Compound	Space group	Method	ρλ figure of merit along the worst transport axis [×10⁻¹⁶ Ω m²]
Ba2Rh3Bi5	Ibam, #72	r2SCAN+rVV10	41.9